Computed values

Compound & Space group & Functional & Unit cell volume (Z = 2) [Å³] \\
\hline
CuBa$_4$ & P$\bar{3}$m1 & vdW-DF3-opt2 & 491.2 \\